First-principles data

| crystal | symmetry | functional | result |
|---|---|---|---|
| ZnAuSb | P63mc | MACE-MPA-0 (machine-learned potential) | volume of the conventional unit cell 134.9 Å³; number of atoms in the cell 6 |
| Al4NPAs2 | Pm | DFT-PBEsol | volume of the conventional unit cell 147.6 Å³; number of atoms in the cell 8; volume per atom 18.46 Å³ |
| SrLaAu<sub>4</sub> intermetallic | Cmmm | r2SCAN+D3(BJ)-ATM | volume of the conventional unit cell 296.1 Å³; number of atoms in the cell 12; volume per atom 24.67 Å³ |
| Ta<sub>10</sub>NbPd intermetallic | P4/mmm | DFT-r2SCAN | volume of the conventional unit cell (Z = 1) 212.3 Å³; volume per atom 17.69 Å³ |
| HgMn2Zn2STe4 | P1 | DFT-r2SCAN | volume of the conventional unit cell 578.8 Å³; number of atoms in the cell 20 |
| CdHgS<sub>2</sub> (cadmium mercury sulfide) | R3m | DFT-PBE | volume of the conventional unit cell (hexagonal axes) 318.6 Å³; number of formula units Z 3 |
| YHf<sub>2</sub>TaO<sub>8</sub> (yttrium hafnium tantalum oxide) | I-4m2 | DFT-PBEsol | volume of the conventional unit cell (24 atoms) 321.6 Å³; volume per atom 13.40 Å³ |
| Pb<sub>2</sub>GeSn | Pmm2 | PET-MAD-S 1.6 (machine-learned potential) | volume of the conventional unit cell 281.2 Å³; number of formula units Z 2 |
| Ca<sub>2</sub>PdHgO<sub>4</sub> (calcium palladium mercury oxide) | P4/mmm | DFT-PBEsol | volume of the conventional unit cell (8 atoms) 134.6 Å³ |
| MnFePd<sub>3</sub>Pt<sub>3</sub> intermetallic | Amm2 | DFT-PBEsol | volume of the conventional unit cell 228.4 Å³; number of formula units Z 2 |
| Li<sub>2</sub>HgSiSe<sub>4</sub> | Ama2 | DFT-HSE06 | volume of the conventional unit cell (Z = 4) 781.6 Å³; volume per atom 24.42 Å³ |
| FeGe2 | P42/mnm | optPBE-vdW | volume of the conventional unit cell (Z = 2) 102.6 Å³ |